r2SCAN+U predicts that RbNiCl3 (space group P63/mmc) has an isochoric heat capacity (50 K) of 48.0 J/(mol K), an isochoric heat capacity (100 K) of 86.0 J/(mol K), an isochoric heat capacity (200 K) of 112.0 J/(mol K), an isochoric heat capacity (298 K) of 118.5 J/(mol K), an isochoric heat capacity (600 K) of 123.0 J/(mol K) and an isochoric heat capacity (1000 K) of 124.0 J/(mol K).

r²SCAN gives fergusonite LaNbO4 (space group C2/c) an isochoric heat capacity (50 K) of 21.6 J/(mol K), an isochoric heat capacity (100 K) of 54.6 J/(mol K), an isochoric heat capacity (200 K) of 95.4 J/(mol K), an isochoric heat capacity (298 K) of 116.4 J/(mol K), an isochoric heat capacity (600 K) of 139.2 J/(mol K) and an isochoric heat capacity (1000 K) of 145.8 J/(mol K).

r²SCAN predicts that LaP5 (space group P21/m) has an isochoric heat capacity (50 K) of 31.2 J/(mol K), an isochoric heat capacity (100 K) of 67.2 J/(mol K), an isochoric heat capacity (200 K) of 110.4 J/(mol K), an isochoric heat capacity (298 K) of 128.4 J/(mol K), an isochoric heat capacity (600 K) of 144.0 J/(mol K) and an isochoric heat capacity (1000 K) of 147.6 J/(mol K).

r²SCAN gives tetragonal Nb$_{3}$Si an isochoric heat capacity (50 K) of 18.0 J/(mol K), an isochoric heat capacity (100 K) of 50.8 J/(mol K), an isochoric heat capacity (200 K) of 80.0 J/(mol K), an isochoric heat capacity (298 K) of 89.6 J/(mol K), an isochoric heat capacity (600 K) of 97.2 J/(mol K) and an isochoric heat capacity (1000 K) of 98.8 J/(mol K).

r²SCAN gives Y$_{3}$SbO$_{3}$ (space group C2/m, monoclinic) an isochoric heat capacity (50 K) of 37.1 J/(mol K), an isochoric heat capacity (100 K) of 81.9 J/(mol K), an isochoric heat capacity (200 K) of 130.9 J/(mol K), an isochoric heat capacity (298 K) of 150.5 J/(mol K), an isochoric heat capacity (600 K) of 168.0 J/(mol K) and an isochoric heat capacity (1000 K) of 172.2 J/(mol K).

r2SCAN+U predicts that Ba$_{3}$Hf$_{2}$MoO$_{9}$ (space group C2/m, monoclinic) has an isochoric heat capacity (50 K) of 68 J/(mol K), an isochoric heat capacity (100 K) of 160 J/(mol K), an isochoric heat capacity (200 K) of 262 J/(mol K), an isochoric heat capacity (298 K) of 309 J/(mol K), an isochoric heat capacity (600 K) of 354 J/(mol K) and an isochoric heat capacity (1000 K) of 366 J/(mol K).

r2SCAN+rVV10 predicts that AgCuZnSiTe$_{4}$ (space group I$\bar{4}$, tetragonal) has an isochoric heat capacity (50 K) of 85.6 J/(mol K), an isochoric heat capacity (100 K) of 143.2 J/(mol K), an isochoric heat capacity (200 K) of 180.0 J/(mol K), an isochoric heat capacity (298 K) of 189.6 J/(mol K), an isochoric heat capacity (600 K) of 196.8 J/(mol K) and an isochoric heat capacity (1000 K) of 198.4 J/(mol K).

r²SCAN predicts that Ag$_{5}$BS$_{4}$ (space group Pmmn, orthorhombic) has an isochoric heat capacity (50 K) of 95 J/(mol K), an isochoric heat capacity (100 K) of 152 J/(mol K), an isochoric heat capacity (200 K) of 203 J/(mol K), an isochoric heat capacity (298 K) of 223 J/(mol K), an isochoric heat capacity (600 K) of 242 J/(mol K) and an isochoric heat capacity (1000 K) of 247 J/(mol K).

r2SCAN+rVV10 predicts that Cs$_{2}$KBP$_{2}$ (space group C2/m, monoclinic) has an isochoric heat capacity (50 K) of 72.6 J/(mol K), an isochoric heat capacity (100 K) of 102.6 J/(mol K), an isochoric heat capacity (200 K) of 124.8 J/(mol K), an isochoric heat capacity (298 K) of 133.8 J/(mol K), an isochoric heat capacity (600 K) of 143.4 J/(mol K) and an isochoric heat capacity (1000 K) of 147.0 J/(mol K).

r²SCAN gives Be$_{2}$SnGeP$_{4}$ (space group I$\bar{4}$, tetragonal) an isochoric heat capacity (50 K) of 25.6 J/(mol K), an isochoric heat capacity (100 K) of 67.2 J/(mol K), an isochoric heat capacity (200 K) of 129.6 J/(mol K), an isochoric heat capacity (298 K) of 160.0 J/(mol K), an isochoric heat capacity (600 K) of 188.0 J/(mol K) and an isochoric heat capacity (1000 K) of 195.2 J/(mol K).

r²SCAN gives K$_{2}$Li$_{14}$Zr$_{3}$O$_{14}$ (space group Immm, orthorhombic) an isochoric heat capacity (50 K) of 63 J/(mol K), an isochoric heat capacity (100 K) of 195 J/(mol K), an isochoric heat capacity (200 K) of 455 J/(mol K), an isochoric heat capacity (298 K) of 604 J/(mol K), an isochoric heat capacity (600 K) of 756 J/(mol K) and an isochoric heat capacity (1000 K) of 799 J/(mol K).

r²SCAN gives Y$_{2}$AlSi$_{2}$ (space group Immm, orthorhombic) an isochoric heat capacity (50 K) of 20.0 J/(mol K), an isochoric heat capacity (100 K) of 63.0 J/(mol K), an isochoric heat capacity (200 K) of 101.5 J/(mol K), an isochoric heat capacity (298 K) of 113.0 J/(mol K), an isochoric heat capacity (600 K) of 121.5 J/(mol K) and an isochoric heat capacity (1000 K) of 123.5 J/(mol K).

r²SCAN predicts that purple gold (AuAl$_{2}$) has an isochoric heat capacity (50 K) of 16.8 J/(mol K), an isochoric heat capacity (100 K) of 39.3 J/(mol K), an isochoric heat capacity (200 K) of 61.5 J/(mol K), an isochoric heat capacity (298 K) of 68.4 J/(mol K), an isochoric heat capacity (600 K) of 73.2 J/(mol K) and an isochoric heat capacity (1000 K) of 74.1 J/(mol K).

r2SCAN+rVV10 gives AgHgSI (space group P2$_{1}$2$_{1}$2$_{1}$, orthorhombic) an isochoric heat capacity (50 K) of 58.0 J/(mol K), an isochoric heat capacity (100 K) of 76.4 J/(mol K), an isochoric heat capacity (200 K) of 90.8 J/(mol K), an isochoric heat capacity (298 K) of 95.2 J/(mol K), an isochoric heat capacity (600 K) of 98.4 J/(mol K) and an isochoric heat capacity (1000 K) of 99.2 J/(mol K).

r²SCAN gives CsRb$_{2}$SiF$_{7}$ (space group P4/mbm, tetragonal) an isochoric heat capacity (50 K) of 88 J/(mol K), an isochoric heat capacity (100 K) of 141 J/(mol K), an isochoric heat capacity (200 K) of 197 J/(mol K), an isochoric heat capacity (298 K) of 228 J/(mol K), an isochoric heat capacity (600 K) of 260 J/(mol K) and an isochoric heat capacity (1000 K) of 268 J/(mol K).

r²SCAN predicts that Sr$_{2}$YZrO$_{6}$ (space group P2$_{1}$/c, monoclinic) has an isochoric heat capacity (50 K) of 51 J/(mol K), an isochoric heat capacity (100 K) of 117 J/(mol K), an isochoric heat capacity (200 K) of 186 J/(mol K), an isochoric heat capacity (298 K) of 214 J/(mol K), an isochoric heat capacity (600 K) of 239 J/(mol K) and an isochoric heat capacity (1000 K) of 246 J/(mol K).

r2SCAN+rVV10 gives AuF$_{2}$ (space group Cmce, orthorhombic) an isochoric heat capacity (50 K) of 22.8 J/(mol K), an isochoric heat capacity (100 K) of 41.7 J/(mol K), an isochoric heat capacity (200 K) of 60.3 J/(mol K), an isochoric heat capacity (298 K) of 67.2 J/(mol K), an isochoric heat capacity (600 K) of 72.6 J/(mol K) and an isochoric heat capacity (1000 K) of 74.1 J/(mol K).

r²SCAN predicts that LaAsO$_{3}$ (space group P2$_{1}$/c, monoclinic) has an isochoric heat capacity (50 K) of 21.0 J/(mol K), an isochoric heat capacity (100 K) of 50.5 J/(mol K), an isochoric heat capacity (200 K) of 83.5 J/(mol K), an isochoric heat capacity (298 K) of 100.0 J/(mol K), an isochoric heat capacity (600 K) of 117.0 J/(mol K) and an isochoric heat capacity (1000 K) of 121.5 J/(mol K).

r²SCAN gives B2SO6 (space group Ibam) an isochoric heat capacity (50 K) of 10.8 J/(mol K), an isochoric heat capacity (100 K) of 35.1 J/(mol K), an isochoric heat capacity (200 K) of 82.8 J/(mol K), an isochoric heat capacity (298 K) of 119.7 J/(mol K), an isochoric heat capacity (600 K) of 180.0 J/(mol K) and an isochoric heat capacity (1000 K) of 205.2 J/(mol K).

r2SCAN+U gives inverse spinel CuFe$_{2}$O$_{4}$ (space group Imma, orthorhombic) an isochoric heat capacity (50 K) of 14.7 J/(mol K), an isochoric heat capacity (100 K) of 51.1 J/(mol K), an isochoric heat capacity (200 K) of 107.1 J/(mol K), an isochoric heat capacity (298 K) of 135.8 J/(mol K), an isochoric heat capacity (600 K) of 163.1 J/(mol K) and an isochoric heat capacity (1000 K) of 170.1 J/(mol K). As measured, CuFe2O4 (phase not stated) has a heat capacity of 35.463 cal/(mol K) (298 K).

r²SCAN predicts that CuInHfS$_{4}$ (space group Imma, orthorhombic) has an isochoric heat capacity (50 K) of 48.3 J/(mol K), an isochoric heat capacity (100 K) of 98.7 J/(mol K), an isochoric heat capacity (200 K) of 145.6 J/(mol K), an isochoric heat capacity (298 K) of 160.3 J/(mol K), an isochoric heat capacity (600 K) of 170.8 J/(mol K) and an isochoric heat capacity (1000 K) of 172.9 J/(mol K).

r²SCAN predicts that CaGeO3 perovskite (space group Pnma) has an isochoric heat capacity (50 K) of 7.5 J/(mol K), an isochoric heat capacity (100 K) of 33.0 J/(mol K), an isochoric heat capacity (200 K) of 74.0 J/(mol K), an isochoric heat capacity (298 K) of 95.0 J/(mol K), an isochoric heat capacity (600 K) of 115.5 J/(mol K) and an isochoric heat capacity (1000 K) of 121.0 J/(mol K).

r²SCAN predicts that Ag2MgGeS4 (space group Pmn21) has an isochoric heat capacity (50 K) of 62.4 J/(mol K), an isochoric heat capacity (100 K) of 111.2 J/(mol K), an isochoric heat capacity (200 K) of 162.4 J/(mol K), an isochoric heat capacity (298 K) of 180.8 J/(mol K), an isochoric heat capacity (600 K) of 194.4 J/(mol K) and an isochoric heat capacity (1000 K) of 197.6 J/(mol K).

r2SCAN+U gives LaCu$_{3}$Co$_{4}$O$_{12}$ (space group Im$\bar{3}$, cubic) an isochoric heat capacity (50 K) of 22 J/(mol K), an isochoric heat capacity (100 K) of 106 J/(mol K), an isochoric heat capacity (200 K) of 262 J/(mol K), an isochoric heat capacity (298 K) of 356 J/(mol K), an isochoric heat capacity (600 K) of 454 J/(mol K) and an isochoric heat capacity (1000 K) of 482 J/(mol K).